{"formula": "Al3 Ge1 Ni4", "sg": "R3", "xc": "r²SCAN", "elastic stiffness constant C15 [GPa]": -4.7}
{"formula": "P1 Rh5 Zr1", "sg": "P4/mmm", "xc": "r²SCAN", "elastic stiffness constant C11 [GPa]": 351, "elastic stiffness constant C12 [GPa]": 192, "elastic stiffness constant C13 [GPa]": 163, "elastic stiffness constant C33 [GPa]": 370, "elastic stiffness constant C44 [GPa]": 96.2, "elastic stiffness constant C66 [GPa]": 170}
{"formula": "Ba4Ge5Si2", "sg": "P2/m", "xc": "r²SCAN", "elastic stiffness constant C46 [GPa]": -2.2}
{"formula": "Ag5 Ba1 In1", "sg": "I4̄m2", "xc": "r²SCAN", "elastic stiffness constant C11 [GPa]": 97.8, "elastic stiffness constant C12 [GPa]": 54.6, "elastic stiffness constant C13 [GPa]": 41.1, "elastic stiffness constant C33 [GPa]": 112, "elastic stiffness constant C44 [GPa]": 16.1, "elastic stiffness constant C66 [GPa]": 15.5}
{"formula": "xilingolite (Pb₃Bi₂S₆)", "xc": "r2SCAN+rVV10", "elastic stiffness constant C44 [GPa]": 13.8, "elastic stiffness constant C55 [GPa]": 24.1, "elastic stiffness constant C66 [GPa]": 40.9, "elastic stiffness constant C15 [GPa]": 1.0, "elastic stiffness constant C25 [GPa]": -1.6, "elastic stiffness constant C35 [GPa]": -0.8}
{"formula": "Y2ScHfP4", "sg": "P2/m", "xc": "r²SCAN", "elastic stiffness constant C46 [GPa]": 22.6}
{"formula": "C1 Cr1 Y2 Zn1", "sg": "P4/mmm", "xc": "r²SCAN", "elastic stiffness constant C11 [GPa]": 200, "elastic stiffness constant C12 [GPa]": 21.7, "elastic stiffness constant C13 [GPa]": 37.1, "elastic stiffness constant C33 [GPa]": 246, "elastic stiffness constant C44 [GPa]": 58.9, "elastic stiffness constant C66 [GPa]": 41.7}
{"formula": "C1 La1 O1", "sg": "C2/m", "xc": "r²SCAN", "elastic stiffness constant C44 [GPa]": 7.5, "elastic stiffness constant C55 [GPa]": 46.0, "elastic stiffness constant C66 [GPa]": 41.7, "elastic stiffness constant C15 [GPa]": -2.1, "elastic stiffness constant C25 [GPa]": -17.4, "elastic stiffness constant C35 [GPa]": -20.1}
{"formula": "Al3 Zn7", "sg": "C2/m", "xc": "r²SCAN", "elastic stiffness constant C11 [GPa]": 128, "elastic stiffness constant C12 [GPa]": 48.7, "elastic stiffness constant C13 [GPa]": 92.8, "elastic stiffness constant C22 [GPa]": 170, "elastic stiffness constant C23 [GPa]": 45.9, "elastic stiffness constant C33 [GPa]": 121}
{"formula": "ThCr2Si2-type PrCo₂Si₂", "sg": "I4/mmm", "xc": "r²SCAN", "elastic stiffness constant C11 [GPa]": 240, "elastic stiffness constant C12 [GPa]": 50.9, "elastic stiffness constant C13 [GPa]": 89.8, "elastic stiffness constant C33 [GPa]": 173, "elastic stiffness constant C44 [GPa]": 109, "elastic stiffness constant C66 [GPa]": 96.3}
{"formula": "Au1 Cu2 Sc8", "sg": "C2/m", "xc": "r²SCAN", "elastic stiffness constant C44 [GPa]": 50.4, "elastic stiffness constant C55 [GPa]": 34.8, "elastic stiffness constant C66 [GPa]": 29.3, "elastic stiffness constant C15 [GPa]": 5.1, "elastic stiffness constant C25 [GPa]": -1.2, "elastic stiffness constant C35 [GPa]": -11.1}
{"formula": "Co2 Ni1 Zr8", "sg": "C2/m", "xc": "r²SCAN", "elastic stiffness constant C11 [GPa]": 146, "elastic stiffness constant C12 [GPa]": 94.6, "elastic stiffness constant C13 [GPa]": 81.0, "elastic stiffness constant C22 [GPa]": 155, "elastic stiffness constant C23 [GPa]": 89.3, "elastic stiffness constant C33 [GPa]": 157}
{"formula": "As4 Mo3 Ti1", "sg": "Pm", "xc": "r²SCAN", "elastic stiffness constant C44 [GPa]": 72.1, "elastic stiffness constant C55 [GPa]": 126, "elastic stiffness constant C66 [GPa]": 137, "elastic stiffness constant C15 [GPa]": -5.6, "elastic stiffness constant C25 [GPa]": -0.8, "elastic stiffness constant C35 [GPa]": 2.7}
{"formula": "Ir1 S1 Si1", "sg": "P2₁/c", "xc": "r²SCAN", "elastic stiffness constant C46 [GPa]": -24.1}
{"formula": "Ca1 Hf1 Zn2", "sg": "P4/mmm", "xc": "r²SCAN", "elastic stiffness constant C11 [GPa]": 101, "elastic stiffness constant C12 [GPa]": 61.0, "elastic stiffness constant C13 [GPa]": 49.8, "elastic stiffness constant C33 [GPa]": 110, "elastic stiffness constant C44 [GPa]": 48.3, "elastic stiffness constant C66 [GPa]": 75.6}
{"formula": "O9 Sr3 Te2", "sg": "P6₃/mmc", "xc": "r²SCAN", "elastic stiffness constant C11 [GPa]": 163, "elastic stiffness constant C12 [GPa]": 56.4, "elastic stiffness constant C13 [GPa]": 37.0, "elastic stiffness constant C33 [GPa]": 144, "elastic stiffness constant C44 [GPa]": 14.2}
{"formula": "Mn1 P3", "sg": "Pnma", "xc": "r²SCAN", "elastic stiffness constant C44 [GPa]": 129, "elastic stiffness constant C55 [GPa]": 133, "elastic stiffness constant C66 [GPa]": 76.4}
{"formula": "Ga2 O1 Y4", "sg": "P2₁/m", "xc": "r²SCAN", "elastic stiffness constant C46 [GPa]": -6.4}
{"formula": "Ge1 S5 Y2", "sg": "P2₁/c", "xc": "r²SCAN", "elastic stiffness constant C44 [GPa]": 28.4, "elastic stiffness constant C55 [GPa]": 31.5, "elastic stiffness constant C66 [GPa]": 35.3, "elastic stiffness constant C15 [GPa]": -12.2, "elastic stiffness constant C25 [GPa]": 11.2, "elastic stiffness constant C35 [GPa]": 3.2}
{"formula": "Pt1 S4 Y5", "sg": "I4/mmm", "xc": "r²SCAN", "elastic stiffness constant C11 [GPa]": 156, "elastic stiffness constant C12 [GPa]": 95.9, "elastic stiffness constant C13 [GPa]": 41.9, "elastic stiffness constant C33 [GPa]": 142, "elastic stiffness constant C44 [GPa]": 34.5, "elastic stiffness constant C66 [GPa]": 90.5}
{"formula": "Ag3 Au2 Ba1", "sg": "P6/mmm", "xc": "r²SCAN", "elastic stiffness constant C11 [GPa]": 92.2, "elastic stiffness constant C12 [GPa]": 56.6, "elastic stiffness constant C13 [GPa]": 63.5, "elastic stiffness constant C33 [GPa]": 119, "elastic stiffness constant C44 [GPa]": 20.5}
{"formula": "Al1 Bi1 Se5 Sr2", "sg": "Cmc2₁", "xc": "r2SCAN+rVV10", "elastic stiffness constant C11 [GPa]": 94.6, "elastic stiffness constant C12 [GPa]": 27.2, "elastic stiffness constant C13 [GPa]": 32.3, "elastic stiffness constant C22 [GPa]": 63.5, "elastic stiffness constant C23 [GPa]": 34.1, "elastic stiffness constant C33 [GPa]": 62.7}
{"formula": "Cu2 Sn4 Sr3", "sg": "C2/m", "xc": "r²SCAN", "elastic stiffness constant C11 [GPa]": 70.2, "elastic stiffness constant C12 [GPa]": 27.5, "elastic stiffness constant C13 [GPa]": 31.2, "elastic stiffness constant C22 [GPa]": 107, "elastic stiffness constant C23 [GPa]": 32.3, "elastic stiffness constant C33 [GPa]": 77.8}
{"formula": "Hf3 Mn2 Pd1", "sg": "P4/mmm", "xc": "r²SCAN", "elastic stiffness constant C11 [GPa]": 322, "elastic stiffness constant C12 [GPa]": 94.8, "elastic stiffness constant C13 [GPa]": 101, "elastic stiffness constant C33 [GPa]": 298, "elastic stiffness constant C44 [GPa]": 57.8, "elastic stiffness constant C66 [GPa]": 70.8}
{"formula": "Cu3 Sn1", "sg": "Pm3̄m", "xc": "r²SCAN", "elastic stiffness constant C11 [GPa]": 172, "elastic stiffness constant C12 [GPa]": 103, "elastic stiffness constant C44 [GPa]": 56.9}
{"formula": "BaCoTe2O8", "sg": "C2/m", "xc": "r2SCAN+U", "elastic stiffness constant C11 [GPa]": 47.1, "elastic stiffness constant C12 [GPa]": 25.7, "elastic stiffness constant C13 [GPa]": 24.0, "elastic stiffness constant C22 [GPa]": 116, "elastic stiffness constant C23 [GPa]": 44.2, "elastic stiffness constant C33 [GPa]": 71.0}
{"formula": "Ba8 O18 Pt4 Sc3", "sg": "Pm3̄m", "xc": "r²SCAN", "elastic stiffness constant C11 [GPa]": 209, "elastic stiffness constant C12 [GPa]": 65.9, "elastic stiffness constant C44 [GPa]": 46.2}
{"formula": "ZnCr₂O₇ (zinc bichromate)", "sg": "P2₁", "xc": "r²SCAN", "elastic stiffness constant C11 [GPa]": 65.9, "elastic stiffness constant C12 [GPa]": 1.1, "elastic stiffness constant C13 [GPa]": 20.0, "elastic stiffness constant C22 [GPa]": 13.5, "elastic stiffness constant C23 [GPa]": 5.9, "elastic stiffness constant C33 [GPa]": 35.2}
{"formula": "Bi1 Pd9 Zr2", "sg": "P4/mmm", "xc": "r²SCAN", "elastic stiffness constant C11 [GPa]": 240, "elastic stiffness constant C12 [GPa]": 136, "elastic stiffness constant C13 [GPa]": 126, "elastic stiffness constant C33 [GPa]": 228, "elastic stiffness constant C44 [GPa]": 64.6, "elastic stiffness constant C66 [GPa]": 88.0}
{"formula": "As1 Pd5 Ta1", "sg": "P4/mmm", "xc": "r²SCAN", "elastic stiffness constant C11 [GPa]": 218, "elastic stiffness constant C12 [GPa]": 163, "elastic stiffness constant C13 [GPa]": 150, "elastic stiffness constant C33 [GPa]": 214, "elastic stiffness constant C44 [GPa]": 59.9, "elastic stiffness constant C66 [GPa]": 58.5}
{"formula": "Ag2 Ba1 Ge1 Se3 Te1", "sg": "P1", "xc": "r2SCAN+rVV10", "elastic stiffness constant C44 [GPa]": 16.1, "elastic stiffness constant C55 [GPa]": 14.0, "elastic stiffness constant C66 [GPa]": 16.7, "elastic stiffness constant C14 [GPa]": -4.0, "elastic stiffness constant C15 [GPa]": 7.2, "elastic stiffness constant C16 [GPa]": -6.5}
{"formula": "In3 Ir2 Sr2", "sg": "C2/m", "xc": "r²SCAN", "elastic stiffness constant C11 [GPa]": 89.4, "elastic stiffness constant C12 [GPa]": 44.8, "elastic stiffness constant C13 [GPa]": 40.3, "elastic stiffness constant C22 [GPa]": 131, "elastic stiffness constant C23 [GPa]": 85.0, "elastic stiffness constant C33 [GPa]": 115}